Calculated properties

compound & space group & method & result \\
\hline
Zr$_{3}$B$_{2}$ & P6$_{3}$/mmc & r²SCAN & conventional cell volume 157.8 Å³; number of formula units Z 2 \\
pyrochlore Y$_{2}$Pt$_{2}$O$_{7}$ & - & MACE-MPA-0 (machine-learned potential) & volume of the conventional unit cell (88 atoms) 1084 Å³ \\
RaB$_{2}$O$_{3}$F$_{2}$ & P321 & HSE06 & unit cell volume 92.56 Å³; number of formula units Z 1 \\
Ti$_{3}$NbSi$_{2}$Ge$_{2}$ & Pmmm & MACE-MPA-0 (machine-learned potential) & cell volume 126.5 Å³; number of atoms in the cell 8 \\
V$_{2}$MoGe$_{2}$ & P4/mbm & r²SCAN & volume of the conventional unit cell (Z = 2) 143.5 Å³ \\
α-Zr2O(PO4)2 & C2/m & r²SCAN & unit cell volume 692.6 Å³; number of atoms in the cell 52; volume per atom 13.32 Å³ \\
NiCuIn & F$\bar{4}$3m & TM & volume of the unit cell (12 atoms) 191.6 Å³ \\
Cr$_{4}$O$_{5}$F$_{2}$ & P$\bar{1}$ & r2SCAN+U+rVV10 & cell volume (Z = 2) 223.7 Å³; volume per atom 10.17 Å³ \\
ThZr$_{2}$F$_{12}$ & C2/m & PBE0 & unit cell volume (Z = 4) 824.4 Å³; volume per atom 13.74 Å³ \\
Co$_{3}$Pt$_{3}$Ni$_{2}$ & Fmmm & PBEsol & volume of the conventional unit cell (Z = 4) 396.2 Å³; volume per atom 12.38 Å³ \\
hexagonal Mn$_{3}$Ge & - & r²SCAN & conventional cell volume 109.3 Å³; number of formula units Z 2; volume per atom 13.66 Å³ \\
ScAlO3 & R-3 & r²SCAN & unit cell volume (hexagonal axes) 300.9 Å³; number of formula units Z 6 \\
zinc-blende gallium phosphide & F$\bar{4}$3m & PBE & unit-cell volume (8 atoms) 166.6 Å³ \\
Pr$_{2}$Sm$_{3}$Sn$_{4}$ & P2$_{1}$/c & r²SCAN & cell volume 552.1 Å³; number of atoms in the cell 18; volume per atom 30.67 Å³ \\
Hg$_{2}$Cd$_{2}$SeTe$_{3}$ & Fmm2 & PBEsol & cell volume V 1053 Å³; number of formula units Z 4 \\
SrLaZrTaO$_{4}$N$_{2}$ & P2$_{1}$ & HSE06 & conventional cell volume 271.0 Å³; number of formula units Z 2 \\
BaSP2O8 & C2/m & r²SCAN & unit cell volume 316.2 Å³; number of atoms in the cell 24 \\
CuAuSe$_{3}$S & P2$_{1}$/m & r²SCAN & cell volume (12 atoms) 260.6 Å³ \\
Li$_{4}$MgO$_{3}$ & C222$_{1}$ & r²SCAN & cell volume (Z = 4) 291.2 Å³ \\
HfZr3O8 & C2/m & PBEsol & unit cell volume (24 atoms) 260.8 Å³ \\
LiCu$_{2}$BP$_{2}$O$_{8}$(OH)$_{2}$ & P2$_{1}$2$_{1}$2$_{1}$ & r²SCAN & unit cell volume (Z = 4) 736.6 Å³ \\
TiSn$_{3}$O$_{8}$ & P2 & PBEsol & unit cell volume 138.2 Å³; number of atoms in the cell 12 \\
L11 PdPt & - & r²SCAN & conventional cell volume (hexagonal axes) 90.48 Å³; number of atoms in the cell 6 \\
Pa2N2S & P-3m1 & r²SCAN & cell volume V 85.85 Å³; number of atoms in the cell 5 \\
MgB$_{4}$ (magnesium tetraboride) & Pnma & PBEsol & conventional cell volume 176.6 Å³; number of atoms in the cell 20; volume per atom 8.830 Å³ \\
AgCu2GaO4 & I-42m & MS1 & unit cell volume 189.4 Å³; number of atoms in the cell 16 \\
Sr$_{2}$Au$_{3}$Si & Pmm2 & PBEsol & conventional cell volume (Z = 1) 143.3 Å³ \\
NaSc3HgSb4 & P-43m & PBE & volume of the conventional unit cell (Z = 1) 305.8 Å³ \\
ScInN2 & P-3m1 & PET-OMat-S (machine-learned potential) & unit-cell volume (12 atoms) 147.3 Å³ \\
KNa$_{5}$I$_{6}$ & C2/m & r2SCAN+rVV10 & conventional cell volume (24 atoms) 825.8 Å³ \\
PF$_{3}$ (phosphorus trifluoride) & Ama2 & LDA & unit cell volume 241.1 Å³; number of atoms in the cell 16 \\
TaSi & Fm$\bar{3}$m & PBE & cell volume (Z = 4) 137.1 Å³ \\